Calculated properties

* Mg₃CuO₄ in Pm3̄m: r2SCAN volume of the unit cell 74.08 Å³, number of atoms in the cell 8, volume per atom 9.260 Å³
* CuBaSF in P4/nmm: LAK volume of the unit cell (8 atoms) 158.1 Å³, volume per atom 19.76 Å³
* La₆Sb₃Se₂S in C2/m: HSE06 volume of the unit cell (Z = 2) 748.4 Å³, volume per atom 31.18 Å³
* Zn₂Ni₃Cr in P4/mmm: AM05 volume of the unit cell (Z = 1) 66.93 Å³
* AuAg₂K₂ in Immm: r2SCAN volume of the unit cell (10 atoms) 281.1 Å³
* perovskite BiKO₃: SevenNet-l3i5 (machine-learned potential) volume of the unit cell 78.58 Å³, number of formula units Z 1
* TaZrC₂ in R3̄m: LDA volume of the unit cell (hexagonal axes) 138.2 Å³, number of formula units Z 3
* RbMgSbBr6 in P312: AM05 volume of the unit cell 342.3 Å³, number of atoms in the cell 9, volume per atom 38.03 Å³
* ZrPdF₆ in Fm3̄m: HSE06 volume of the unit cell (32 atoms) 582.7 Å³
* AlNaSi in P4/nmm: r2SCAN volume of the unit cell (6 atoms) 123.5 Å³
* AlScBi₂O₆ in P4/mmm: r2SCAN volume of the unit cell 119.5 Å³, number of atoms in the cell 10, volume per atom 11.95 Å³
* CrMnSnO₆ in P312: MACE-MPA-0 (machine-learned potential) volume of the unit cell 95.65 Å³, number of formula units Z 1
* PtPd₂Sr₂ in Immm: r2SCAN volume of the unit cell (10 atoms) 231.2 Å³
* Ge₂HfTiO₆ in Fm3̄m: AM05 volume of the unit cell 492.2 Å³, number of atoms in the cell 40
* Al₂S₃ in Cmc2₁: HSE06+D3(BJ) volume of the unit cell (Z = 4) 374.0 Å³
* Al₄As₃P in P4̄3m: PBEsol+D3(BJ) volume of the unit cell (8 atoms) 173.6 Å³
* La₂SiO₅ in C2/c: r2SCAN+rVV10 volume of the unit cell (Z = 8) 969.6 Å³
* Cs₂SiP₂ in Ibam: MACE-MPA-0 (machine-learned potential) volume of the unit cell (20 atoms) 658.1 Å³
* BaY2O4 in Pnma: HSE06 volume of the unit cell (Z = 4) 433.2 Å³
* Ga₂CuPdCa in I4̄m2: r2SCAN+SOC volume of the unit cell (10 atoms) 183.9 Å³
* Fe₂Co₂Sr₄O₁₁ in Fmmm: r2SCAN+U volume of the unit cell 928.7 Å³, number of atoms in the cell 76
* KCl3 in Pbcn: r2SCAN+rVV10 volume of the unit cell (16 atoms) 455.5 Å³
* BiSbTe₂O₇ in C2/c: MACE-MPA-0 (machine-learned potential) volume of the unit cell (Z = 4) 765.7 Å³
* ZrO2 in Pbcn: PBEsol volume of the unit cell 146.8 Å³, number of atoms in the cell 12
* Al₃AgLa in I4mm: r2SCAN volume of the unit cell 210.8 Å³, number of formula units Z 2, volume per atom 21.08 Å³
* RbBeF3 in P212121: r2SCAN+D3(BJ) volume of the unit cell (20 atoms) 313.0 Å³, volume per atom 15.65 Å³
* Hg₂Cu₄Si₂S₄Te₃Se in P1: r2SCAN volume of the unit cell (16 atoms) 363.5 Å³
* In2Al3N4Sb in R3m: r2SCAN volume of the unit cell (hexagonal axes) 476.1 Å³, number of formula units Z 3
* Au₅Pt in Cmmm: r2SCAN+rVV10 volume of the unit cell 202.0 Å³, number of formula units Z 2
* PtTlCsCl₃Br₃ in R3m: r2SCAN volume of the unit cell (hexagonal axes) 835.5 Å³, number of atoms in the cell 27
* InSc₁₅Fe₇SrS₃₂ in R3m: r2SCAN volume of the unit cell (hexagonal axes) 3558 Å³, number of atoms in the cell 168
* AlIr₃Mn₄ in P4/mmm: r2SCAN volume of the unit cell 110.6 Å³, number of atoms in the cell 8